DFT results

Crystal, Space group, Theory, Remark, Result
BiHg2K12Te5, "R-3m, no. 166", r2SCAN+rVV10, -, "unit cell volume (hexagonal axes, 120 atoms) 4978 Å³"
MoAs, "P6_3/mmc, no. 194", SevenNet-0 (machine-learned potential), -, unit cell volume (Z = 2) 65.98 Å³
L1₂-ordered AgPd3, -, PBEsol+SOC, -, unit cell volume 59.92 Å³; number of formula units Z 1; volume per atom 14.98 Å³
SnZrNi2, "Fm-3m, no. 225", DFT-r2SCAN, -, unit cell volume 245.8 Å³; number of formula units Z 4; volume per atom 15.36 Å³
In3NSb2, "Cm, no. 8", DFT-PBEsol, -, volume of the unit cell (12 atoms) 280.5 Å³
YHfP2, R-3m, DFT-r2SCAN, -, "unit cell volume (hexagonal axes, Z = 3) 240.6 Å³; volume per atom 20.05 Å³"
Ni6MgAlC2, P4/mmm, AM05, -, unit-cell volume 105.3 Å³; number of atoms in the cell 10
Ba3Er2P4S16, Pbcn, vdW-DF3-opt2, -, unit cell volume 2417 Å³; number of formula units Z 4; volume per atom 24.17 Å³
Ge6SiC, "R3m, no. 160", MACE-MPA-0 (machine-learned potential), -, "cell volume V (hexagonal axes, Z = 3) 484.5 Å³"
Ti2MnCuAl4, P4/mmm, DFT-PBEsol, -, conventional cell volume 115.0 Å³; number of formula units Z 1; volume per atom 14.38 Å³
hexagonal GaP, -, WC, -, volume of the unit cell (4 atoms) 82.36 Å³; volume per atom 20.59 Å³
Cd8S2Se3Te3, "Pmm2, no. 25", DFT-PBE, -, conventional cell volume 430.1 Å³; number of formula units Z 1
WNb2B6, "R-3m, no. 166", DFT-PBEsol, -, conventional cell volume (hexagonal axes) 241.4 Å³; number of atoms in the cell 27
UFe4Al, F-43m, DFT-PBEsol, doubtful, volume of the conventional unit cell 314.3 Å³; number of formula units Z 4
AlZnBO4, "I-4, no. 82", PET-OMAD-S (machine-learned potential), -, unit-cell volume (14 atoms) 142.0 Å³
hcp Lu, -, BEEF-vdW, -, volume of the unit cell 58.62 Å³; number of atoms in the cell 2
TiNb4Mo, F-43m, DFT-PBEsol, -, volume of the unit cell (Z = 4) 425.4 Å³; volume per atom 17.73 Å³
Cu3FePdNi3, P4mm, DFT-PBEsol, -, unit cell volume (8 atoms) 91.22 Å³; volume per atom 11.40 Å³
AuSeCl, "P-1, no. 2", HSE06+D3(BJ), -, unit-cell volume 153.2 Å³; number of formula units Z 2
TiGe, "F-43m, no. 216", RPBE, -, volume of the unit cell (8 atoms) 206.9 Å³
BeBr2, Ibam, DFT (LDA), -, unit cell volume (12 atoms) 292.3 Å³
MgZnO2, P3m1, DFT-PBEsol, -, cell volume V 47.32 Å³; number of formula units Z 1
In2Ga3N4Sb, "Imm2, no. 44", PET-MAD-S 1.6 (machine-learned potential), -, unit cell volume (Z = 2) 338.7 Å³
SnCuNiSc, "F-43m, no. 216", PET-OMat-S (machine-learned potential), -, cell volume V 252.7 Å³; number of formula units Z 4
GaZn2AgO4, "I-42m, no. 121", DFT-r2SCAN, -, unit cell volume (16 atoms) 202.5 Å³
RhAg2CsCl6, "R-3, no. 148", vdW-DF3-opt2, -, "volume of the conventional unit cell (hexagonal axes, Z = 3) 881.6 Å³"
Pb3B3O10N, "Pnma, no. 62", HSE06+D3, -, volume of the conventional unit cell (68 atoms) 901.7 Å³
TaCoPbO5, "C2/c, no. 15", PBE+U, -, cell volume V 456.6 Å³; number of formula units Z 4; volume per atom 14.27 Å³
graphite (C), "P6_3/mmc, no. 194", optB88-vdW, -, unit cell volume (4 atoms) 34.92 Å³
AlPt7Ca2As3, "I-4m2, no. 119", DFT-r2SCAN, -, cell volume V 465.7 Å³; number of atoms in the cell 26
HfMn5O6, P-6, DFT-PBEsol, not the ground state, cell volume V (Z = 1) 130.1 Å³; volume per atom 10.85 Å³
AlPGeS, "P3m1, no. 156", BEEF-vdW, -, unit cell volume (4 atoms) 94.79 Å³